Computed values

[DFT (PBEsol)] Ti₂ScN [P6₃/mmc]: C33 = 229.0 GPa, C44 = 47.06 GPa, VRH Poisson's ratio = 0.262, isotropic aggregate VP = 6.977 km/s, vt (polycrystal) = 3.962 km/s, Debye temperature (elastic) = 536.3 K